| Compound | Symmetry | experiment | Functional | Formation energy [eV/atom] |
|---|---|---|---|---|
| Br₆K₂Pt | C2/m | Br6K2Pt (Fm-3m): formation enthalpy = -1040 kJ/mol (single crystal, 298 K) | r2SCAN+rVV10 | -1.15 |
| Hf3Zn2Sn | P4/mmm | - | DFT (r2SCAN) | -0.19 |